Computed values

hexagonal BiSc4Te3 in P-6m2, No. 187 was studied in r2SCAN+rVV10, where its mass density equals 6.18 g cm⁻³, its decomposition energy (negative if stable) equals 4 meV per atom, its cohesive energy equals 4.61 eV per atom and its electronic DOS g(EF) equals 0.53 per eV per atom. Within SevenNet-0 (machine-learned potential), Nb2Ru3IrCo2 in Pmm2 is found to have a lowest optical phonon frequency at Γ (imaginary shown as negative) of 68.68 cm^-1. orthorhombic MgCN2 in Pnma, No. 62 was studied in r2SCAN, where its mh* (∥ b) equals 0.81 m_0 and its effective hole mass along the crystallographic c axis equals 14 m_0. Within r2SCAN+rVV10, Zn4(P2Se6)3 in C2/m is found to have a volume of 25.6 Å³/atom. Within r2SCAN, hexagonal Zr6IrSb2 in P-62m, No. 189 (+2.4% (0001) biaxial strain, out-of-plane dimension fixed) is found to have a theoretical energy gap of 0.00 eV. ThCr2Ge2 in I4/mmm (double counting: fixed, bands: r2scan, kelvin: 600) was studied in r2SCAN+DMFT at 600 K with a fixed double counting, paramagnetic, where its DMFT spectral gap in the paramagnetic state equals 0.0 eV, its largest long-lived local moment along one axis in paramagnetic DMFT equals 2.08 μB and its largest DMFT instantaneous on-site magnetic moment (z component) equals 2.80 μB. Within HSE06+D3(BJ), orthorhombic Zr2WVS8 in Pmm2, No. 25 is found to have a net spin moment of 0.08 μ_B/atom. In2Se in Cmcm was studied in HSE06, where its formation energy equals -0.34 eV per atom. Within r2SCAN with spin–orbit coupling, holes in anhydrite-type NaClO4 (remark: The holes are so heavy that they may hop rather than move in bands, which the calculation assumes) is found to have a Seebeck coefficient S at T = 300 K and doping concentration 1e+18 cm⁻³ of 802 μV/K, a Seebeck coefficient S at T = 300 K and doping concentration 1e+19 cm⁻³ of 604 μV/K, a Seebeck coefficient S at T = 300 K and doping concentration 1e+20 cm⁻³ of 406 μV/K and a Seebeck coefficient S at T = 300 K and doping concentration 1e+21 cm⁻³ of 213 μV/K. Within HSE06, a nearest-neighbor Sn_Hf–S_O pair in monoclinic HfO2 in P21/c, No. 14 (remark: the host may rearrange around S_O–Sn_Hf(+6); S_O–Sn_Hf(+6) may not be converged; a level of S_O–Sn_Hf may be missing) is found to have a (4+/6+) thermodynamic transition level above the valence band edge of 0.92 eV and a (4+/6+) thermodynamic transition level below the conduction band edge of 4.76 eV. rhombohedral Tl2AgSn3S8 in R3m, No. 160 was studied in r2SCAN+rVV10, where its saturation magnetisation μ_0M_s equals 0.031 T and its spin polarization ratio at the Fermi level equals -95 %. SrP2 in P21/c was studied in r2SCAN with spin–orbit coupling (remark: The undoped crystal's own electrons and holes change the coefficient by 10 μV/K or more up to 10¹⁸ per cm³ at 900 K, and the second set's often at heavier doping and lower temperature too. Those values hang on the gap, and on giving electrons and holes the same relaxation time. r2SCAN usually makes a gap too narrow. HSE06 gives these bands a gap of 1.44 eV), where its intrinsic Seebeck coefficient along the direction of highest electrical conductivity at 600 K equals -244 μV/K, its intrinsic Seebeck coefficient along the direction of highest electrical conductivity at 900 K equals -146 μV/K, its intrinsic thermopower along the third most conductive direction at 600 K equals -417 μV/K and its intrinsic thermopower along the third most conductive direction at 900 K equals -314 μV/K.